Simulation summary

Crystal & Space group & Functional & Electron density of states mass [m_e] & Effective density of conduction states at 300 K [per cm³] & Distance to the next conduction band [eV] & Hole mass [m_e] & Hole density of states mass [m_e] & Effective density of valence states at 300 K [per cm³] \\
\hline
LiSbTe$_{3}$O$_{12}$ & P2 & r²SCAN & 0.46 & 7.7e+18 & 1.75 & 3.3 & 4.6 & 2.5e+20 \\